Compound; Symmetry; Method; Result
rhombohedral Br6InNa2Y; R3; r²SCAN+rVV10; CBM effective mass 2.60 m_e
tetragonal AlIn2Sc3; P4/mmm; r2SCAN; "Al 3p orbital occupancy per atom 2.5; centre of gravity of the occupied Al 3p states with respect to the Fermi energy -2.44 eV"